Calculated properties

amorphous Ta60Si20N20; DFT-r2SCAN (remark: a learned potential made the glass; some cells are partly ordered); harmonic c_V at 100 K 0.108 J/g·K; harmonic c_V at 150 K 0.140 J/g·K; harmonic c_V at 200 K 0.160 J/g·K; harmonic c_V at 250 K 0.174 J/g·K; harmonic c_V at room temperature 0.184 J/g·K; harmonic c_V at 400 K 0.195 J/g·K
amorphous lanthanum aluminum oxynitride (La0.61Al0.39O0.614N0.59); r2SCAN+rVV10 (remark: a learned potential made the glass); harmonic c_V at 500 K 0.436 J/g·K; harmonic c_V at 600 K 0.450 J/g·K
a-Si0.51Ta0.31Hf0.18Ox; r2SCAN+rVV10 (remark: a learned potential made the glass); harmonic c_V at 100 K 0.159 J/g·K; harmonic c_V at 150 K 0.234 J/g·K; harmonic c_V at 200 K 0.295 J/g·K; harmonic c_V at 250 K 0.344 J/g·K; harmonic c_V at room temperature 0.383 J/g·K; harmonic c_V at 400 K 0.440 J/g·K
amorphous silicon lanthanum oxynitride (Si0.66La0.34O1.198N0.421); r2SCAN+rVV10 (remark: a learned potential made the glass); harmonic c_V at 100 K 0.190 J/g·K; harmonic c_V at 150 K 0.283 J/g·K; harmonic c_V at 200 K 0.359 J/g·K; harmonic c_V at 250 K 0.421 J/g·K; harmonic c_V at room temperature 0.472 J/g·K; harmonic c_V at 400 K 0.546 J/g·K
amorphous hafnium silicon oxynitride (Hf0.77Si0.23O1.333N0.444); r2SCAN+rVV10 (remark: a learned potential made the glass); harmonic c_V at 500 K 0.350 J/g·K; harmonic c_V at 600 K 0.365 J/g·K
amorphous Si62B22C10N6 at 2.080 g/cm³; r2SCAN+rVV10 (remark: a learned potential made the glass); harmonic c_V at 500 K 0.980 J/g·K; harmonic c_V at 600 K 1.02 J/g·K
amorphous silicon boron oxynitride (Si0.61B0.39O1.058N0.498); r2SCAN+rVV10 (remark: a learned potential made the glass); harmonic c_V at 500 K 1.05 J/g·K; harmonic c_V at 600 K 1.13 J/g·K
a-Se0.92Sb0.08; r2SCAN+rVV10 (remark: a learned potential made the glass); harmonic c_V at 500 K 0.298 J/g·K; harmonic c_V at 600 K 0.299 J/g·K
Fe0.7B0.17Si0.13 amorphous alloy; DFT-r2SCAN (remark: a learned potential made the glass); harmonic c_V at 100 K 0.237 J/g·K; harmonic c_V at 150 K 0.345 J/g·K; harmonic c_V at 200 K 0.410 J/g·K; harmonic c_V at 250 K 0.451 J/g·K; harmonic c_V at room temperature 0.478 J/g·K; harmonic c_V at 400 K 0.509 J/g·K
amorphous silicon boron oxynitride (Si0.84B0.16O0.608N0.875); r2SCAN+rVV10 (remark: a learned potential made the glass); harmonic c_V at 500 K 0.993 J/g·K; harmonic c_V at 600 K 1.07 J/g·K
amorphous silicon yttrium oxynitride (Si0.74Y0.26O0.609N0.841); r2SCAN+rVV10 (remark: a learned potential made the glass); harmonic c_V at 500 K 0.753 J/g·K; harmonic c_V at 600 K 0.799 J/g·K
amorphous Si53Al40Zr7 oxide; r2SCAN+rVV10 (remark: a learned potential made the glass); harmonic c_V at 100 K 0.244 J/g·K; harmonic c_V at 150 K 0.395 J/g·K; harmonic c_V at 200 K 0.523 J/g·K; harmonic c_V at 250 K 0.628 J/g·K; harmonic c_V at room temperature 0.714 J/g·K; harmonic c_V at 400 K 0.841 J/g·K
amorphous silicon aluminum boron oxynitride (Si0.56Al0.23B0.21O0.89N0.593); r2SCAN+rVV10 (remark: a learned potential made the glass); harmonic c_V at 500 K 1.02 J/g·K; harmonic c_V at 600 K 1.09 J/g·K
a-Si0.7P0.16Ca0.14Ox; r2SCAN+rVV10 (remark: a learned potential made the glass; the cells have voids); harmonic c_V at 500 K 0.947 J/g·K; harmonic c_V at 600 K 1.01 J/g·K
a-Sn0.51Ga0.3Hf0.19Ox; r2SCAN+rVV10 (remark: a learned potential made the glass); harmonic c_V at 100 K 0.151 J/g·K; harmonic c_V at 150 K 0.227 J/g·K; harmonic c_V at 200 K 0.288 J/g·K; harmonic c_V at 250 K 0.334 J/g·K; harmonic c_V at room temperature 0.368 J/g·K; harmonic c_V at 400 K 0.411 J/g·K
a-Ti0.53Ga0.3Si0.17Ox; r2SCAN+rVV10 (remark: a learned potential made the glass); harmonic c_V at 500 K 0.757 J/g·K; harmonic c_V at 600 K 0.790 J/g·K
Fe0.6Co0.2B0.14Si0.06 amorphous alloy; DFT-r2SCAN (remark: a learned potential made the glass); harmonic c_V at 500 K 0.488 J/g·K; harmonic c_V at 600 K 0.496 J/g·K
amorphous silicon-nitrogen (91 at.% Si and 9 at.% N, ρ = 2.351 g/cm³); r2SCAN+rVV10 (remark: a learned potential made the glass); harmonic c_V at 500 K 0.844 J/g·K; harmonic c_V at 600 K 0.868 J/g·K
Ni0.76P0.24 amorphous alloy; DFT-r2SCAN (remark: a learned potential made the glass); harmonic c_V at 500 K 0.460 J/g·K; harmonic c_V at 600 K 0.466 J/g·K
a-La0.6Zr0.4Ox; r2SCAN+rVV10 (remark: a learned potential made the glass); harmonic c_V at 500 K 0.423 J/g·K; harmonic c_V at 600 K 0.433 J/g·K
amorphous As50Ge20Se30; r2SCAN+rVV10 (remark: a learned potential made the glass); harmonic c_V at 100 K 0.219 J/g·K; harmonic c_V at 150 K 0.268 J/g·K; harmonic c_V at 200 K 0.292 J/g·K; harmonic c_V at 250 K 0.304 J/g·K; harmonic c_V at room temperature 0.311 J/g·K; harmonic c_V at 400 K 0.319 J/g·K
a-Se0.54As0.26Ge0.2; r2SCAN+rVV10 (remark: a learned potential made the glass); harmonic c_V at 500 K 0.319 J/g·K; harmonic c_V at 600 K 0.321 J/g·K
amorphous C35H34Si31 at 1.958 g/cm³; r2SCAN+rVV10 (remark: a learned potential made the glass); harmonic c_V at 100 K 0.212 J/g·K; harmonic c_V at 150 K 0.395 J/g·K; harmonic c_V at 200 K 0.578 J/g·K; harmonic c_V at 250 K 0.746 J/g·K; harmonic c_V at room temperature 0.892 J/g·K; harmonic c_V at 400 K 1.12 J/g·K
amorphous Mo52W33B15; DFT-r2SCAN (remark: a learned potential made the glass); harmonic c_V at 500 K 0.212 J/g·K; harmonic c_V at 600 K 0.214 J/g·K
amorphous C78B9Si8N5 at 3.133 g/cm³; r2SCAN+rVV10 (remark: a learned potential made the glass; the glass is under strong stress); harmonic c_V at 100 K 0.0832 J/g·K; harmonic c_V at 150 K 0.210 J/g·K; harmonic c_V at 200 K 0.368 J/g·K; harmonic c_V at 250 K 0.534 J/g·K; harmonic c_V at room temperature 0.697 J/g·K; harmonic c_V at 400 K 0.977 J/g·K
amorphous tin indium gallium oxide (In/(Sn+In+Ga) = 0.4, Ga/(Sn+In+Ga) = 0.13); r2SCAN+rVV10 (remark: a learned potential made the glass); harmonic c_V at 100 K 0.163 J/g·K; harmonic c_V at 150 K 0.240 J/g·K; harmonic c_V at 200 K 0.300 J/g·K; harmonic c_V at 250 K 0.345 J/g·K; harmonic c_V at room temperature 0.377 J/g·K; harmonic c_V at 400 K 0.419 J/g·K
amorphous silicon oxynitride (SiO1.607N0.262); r2SCAN+rVV10 (remark: a learned potential made the glass; the cells have voids); harmonic c_V at 500 K 0.967 J/g·K; harmonic c_V at 600 K 1.03 J/g·K
Co0.49Fe0.4Hf0.11 amorphous alloy; DFT-r2SCAN (remark: a learned potential made the glass); harmonic c_V at 500 K 0.341 J/g·K; harmonic c_V at 600 K 0.344 J/g·K
amorphous Al50La30Y13Ti7 oxide; r2SCAN+rVV10 (remark: a learned potential made the glass); harmonic c_V at 100 K 0.196 J/g·K; harmonic c_V at 150 K 0.297 J/g·K; harmonic c_V at 200 K 0.378 J/g·K; harmonic c_V at 250 K 0.440 J/g·K; harmonic c_V at room temperature 0.487 J/g·K; harmonic c_V at 400 K 0.549 J/g·K
amorphous hafnium silicon oxynitride (Hf0.7Si0.3O0.8N0.8); r2SCAN+rVV10 (remark: a learned potential made the glass); harmonic c_V at 500 K 0.353 J/g·K; harmonic c_V at 600 K 0.368 J/g·K
amorphous Ge34Te35Se31; r2SCAN+rVV10 (remark: a learned potential made the glass); harmonic c_V at 500 K 0.262 J/g·K; harmonic c_V at 600 K 0.263 J/g·K
amorphous zirconium barium oxynitride (Zr0.53Ba0.47O0.931N0.399); r2SCAN+rVV10 (remark: a learned potential made the glass); harmonic c_V at 500 K 0.401 J/g·K; harmonic c_V at 600 K 0.411 J/g·K